intermetallic Ca3MgNi8 in No. 160
functional: r²SCAN
Ca 3d PDOS at E_F (states/eV/Ca atom): 0.23
Ni 3d PDOS at E_F (states/eV/Ni atom): 0.83

intermetallic BaMgAu2 in No. 62
functional: r²SCAN
Ba 5d PDOS at E_F (states/eV/Ba atom): 0.74
Au 5d PDOS at E_F (states/eV/Au atom): 0.047

beta-tantalum hemihydride in No. 21
functional: r²SCAN
Ta 5d PDOS at E_F (states/eV/Ta atom): 0.65
H 1s PDOS at E_F (states/eV/H atom): 0.007

niobium platinum oxide (Nb5Pt3O) in No. 193
functional: r²SCAN
Nb 4d PDOS at E_F (states/eV/Nb atom): 1.00
Pt 5d PDOS at E_F (states/eV/Pt atom): 0.36
O 2p PDOS at E_F (states/eV/O atom): 0.093

AsMnO6Pt in No. 15
functional: r²SCAN+U
Mn 3d PDOS at E_F (states/eV/Mn atom): 0.055
Pt 5d PDOS at E_F (states/eV/Pt atom): 0.080
As 4s PDOS at E_F (states/eV/As atom): 0.001
As 4p PDOS at E_F (states/eV/As atom): 0.003
O 2p PDOS at E_F (states/eV/O atom): 0.039

barium nickel copper nitride (Ba2Ni2CuN2) in No. 64
functional: r²SCAN
Ba 5d PDOS at E_F (states/eV/Ba atom): 0.27
Ni 3d PDOS at E_F (states/eV/Ni atom): 0.46
Cu 3d PDOS at E_F (states/eV/Cu atom): 0.064
N 2p PDOS at E_F (states/eV/N atom): 0.21

intermetallic Mg8CoGa2 in No. 12
functional: r²SCAN
Co 3d PDOS at E_F (states/eV/Co atom): 0.75
Ga 4s PDOS at E_F (states/eV/Ga atom): 0.038
Ga 4p PDOS at E_F (states/eV/Ga atom): 0.62

BaSrAg5Al5 in Amm2
functional: r²SCAN
Ba 5d PDOS at E_F (states/eV/Ba atom): 0.62
Sr 4d PDOS at E_F (states/eV/Sr atom): 0.57
Ag 4d PDOS at E_F (states/eV/Ag atom): 0.046
Al 3p PDOS at E_F (states/eV/Al atom): 0.36

YRh2Al in Fm-3m
functional: r²SCAN
Y 4d PDOS at E_F (states/eV/Y atom): 0.22
Rh 4d PDOS at E_F (states/eV/Rh atom): 0.10
Al 3p PDOS at E_F (states/eV/Al atom): 0.22

intermetallic La2NiGa in No. 11
functional: r²SCAN
La 5d PDOS at E_F (states/eV/La atom): 0.79
La 4f PDOS at E_F (states/eV/La atom): 0.10
Ni 3d PDOS at E_F (states/eV/Ni atom): 0.40
Ga 4s PDOS at E_F (states/eV/Ga atom): 0.030
Ga 4p PDOS at E_F (states/eV/Ga atom): 0.77

Hf2Ti in Pnma
functional: r²SCAN
Hf 5d PDOS at E_F (states/eV/Hf atom): 0.74
Ti 3d PDOS at E_F (states/eV/Ti atom): 0.76

intermetallic Ca2Pd2Sn in No. 15
functional: r²SCAN
Ca 3d PDOS at E_F (states/eV/Ca atom): 0.41
Pd 4d PDOS at E_F (states/eV/Pd atom): 0.33
Sn 5s PDOS at E_F (states/eV/Sn atom): 0.034
Sn 5p PDOS at E_F (states/eV/Sn atom): 1.06

lanthanum rhodium copper silicide (La3Rh2Cu2Si4) in No. 71
functional: r²SCAN
La 5d PDOS at E_F (states/eV/La atom): 0.64
La 4f PDOS at E_F (states/eV/La atom): 0.098
Rh 4d PDOS at E_F (states/eV/Rh atom): 0.67
Cu 3d PDOS at E_F (states/eV/Cu atom): 0.14
Si 3p PDOS at E_F (states/eV/Si atom): 0.58

intermetallic Cu3Au12In in No. 123
functional: r²SCAN
Cu 3d PDOS at E_F (states/eV/Cu atom): 0.080
Au 5d PDOS at E_F (states/eV/Au atom): 0.11
In 5s PDOS at E_F (states/eV/In atom): 0.12
In 5p PDOS at E_F (states/eV/In atom): 0.49

VFe14Ga in Cmmm
functional: r²SCAN
V 3d PDOS at E_F (states/eV/V atom): 0.40
Fe 3d PDOS at E_F (states/eV/Fe atom): 0.41
Ga 4s PDOS at E_F (states/eV/Ga atom): 0.024
Ga 4p PDOS at E_F (states/eV/Ga atom): 0.27

lithium thallium uranium sulfide (LiTl3U2S6) in No. 12
functional: r²SCAN+rVV10
Tl 6s PDOS at E_F (states/eV/Tl atom): 0.001
Tl 6p PDOS at E_F (states/eV/Tl atom): 0.012
U 6d PDOS at E_F (states/eV/U atom): 0.061
U 5f PDOS at E_F (states/eV/U atom): 0.86
S 3p PDOS at E_F (states/eV/S atom): 0.033

intermetallic La2Ir4ZnGa3 in No. 115
functional: r²SCAN
La 5d PDOS at E_F (states/eV/La atom): 0.43
La 4f PDOS at E_F (states/eV/La atom): 0.054
Ir 5d PDOS at E_F (states/eV/Ir atom): 0.34
Zn 3d PDOS at E_F (states/eV/Zn atom): 0.011
Ga 4s PDOS at E_F (states/eV/Ga atom): 0.058
Ga 4p PDOS at E_F (states/eV/Ga atom): 0.32

intermetallic Mg6IrPt5 in No. 10
functional: r²SCAN
Ir 5d PDOS at E_F (states/eV/Ir atom): 0.42
Pt 5d PDOS at E_F (states/eV/Pt atom): 0.14

LaPd12 in I4/mmm
functional: r²SCAN
La 5d PDOS at E_F (states/eV/La atom): 0.19
La 4f PDOS at E_F (states/eV/La atom): 0.013
Pd 4d PDOS at E_F (states/eV/Pd atom): 1.31

Au4BiGe3La2 in No. 115
functional: r²SCAN
Bi 6p PDOS at E_F (states/eV/Bi atom): 0.31

intermetallic Ba2Pt4SnBi3 in No. 115
functional: r²SCAN+rVV10
Ba 5d PDOS at E_F (states/eV/Ba atom): 0.53
Pt 5d PDOS at E_F (states/eV/Pt atom): 0.39
Sn 5s PDOS at E_F (states/eV/Sn atom): 0.12
Sn 5p PDOS at E_F (states/eV/Sn atom): 0.49
Bi 6s PDOS at E_F (states/eV/Bi atom): 0.067
Bi 6p PDOS at E_F (states/eV/Bi atom): 0.53

Ba6N6OOs2 in No. 148
functional: r²SCAN
Ba 5d PDOS at E_F (states/eV/Ba atom): 0.092
Os 5d PDOS at E_F (states/eV/Os atom): 0.75
O 2p PDOS at E_F (states/eV/O atom): 0.014
N 2p PDOS at E_F (states/eV/N atom): 0.27

intermetallic BaRuZnGa2 in No. 123
functional: r²SCAN
Ba 5d PDOS at E_F (states/eV/Ba atom): 0.58
Ru 4d PDOS at E_F (states/eV/Ru atom): 0.23
Zn 3d PDOS at E_F (states/eV/Zn atom): 0.008
Ga 4s PDOS at E_F (states/eV/Ga atom): 0.007
Ga 4p PDOS at E_F (states/eV/Ga atom): 0.19

Yb5Co4Si14 in P21/c
functional: r²SCAN
Yb 5d PDOS at E_F (states/eV/Yb atom): 0.27
Yb 4f PDOS at E_F (states/eV/Yb atom): 2.23
Co 3d PDOS at E_F (states/eV/Co atom): 0.48
Si 3p PDOS at E_F (states/eV/Si atom): 0.14